Computed values

With SevenNet-0 (machine-learned potential), we obtain for intermetallic TiMoNbIr (space group F-43m, no. 216) a frequency of the lowest Γ-point optical mode (negative values denote imaginary frequencies) of 115.9 cm-1.
Calculations on Ga2AlPTe3 (space group Cm, no. 8) with PET-OMAD-S (machine-learned potential) yield a frequency of the lowest Γ-point optical mode (negative values denote imaginary frequencies) of 35.39 cm-1.
With r2SCAN, we obtain for BaIrSiO6 (space group P312, no. 149) a frequency of the lowest Γ-point optical mode (negative values denote imaginary frequencies) of 88.57 cm-1.
Calculations on Ba2Sb2O5 (space group P2_1/c, no. 14) with MACE-MPA-0+D3(BJ) (machine-learned potential) yield a frequency of the lowest Γ-point optical mode (negative values denote imaginary frequencies) of 36.68 cm-1.
With r2SCAN, we obtain for Fe2BiSbO8 (space group Immm) (+1.6% uniaxial strain along [100]) a frequency of the lowest Γ-point optical mode (negative values denote imaginary frequencies) of 72.88 cm-1.
With HSE06, we obtain for Ge4RuP4 (space group P1, no. 1) (+3% (001) biaxial strain, out-of-plane dimension fixed) a frequency of the lowest Γ-point optical mode (negative values denote imaginary frequencies) of 136.4 cm-1.
Calculations on intermetallic Ti3Pd5 (space group P4/mmm, no. 123) (+0.8% equibiaxial strain in (110)) with MEAM (force field) yield a frequency of the lowest Γ-point optical mode (negative values denote imaginary frequencies) of 76.91 cm-1.
With PBEsol, we obtain for Mg2SiO4 (magnesium orthosilicate) (space group I-42d, no. 122) (at 6 gigapascals) a frequency of the lowest Γ-point optical mode (negative values denote imaginary frequencies) of 160.9 cm-1, a direction-averaged optical dielectric constant of 2.873, a n∞ (orientational average) of 1.695 and a ne − no of -0.023. Experimentally, Mg2SiO4 (forsterite, Pnma) at ambient pressure has a size of the birefringence of 0.035 (at 589 nm, gamma minus alpha). Experimentally, Mg2SiO4 (orthorhombic, Pnma) at ambient pressure has a refractive index of 1.65 (at 589 nm).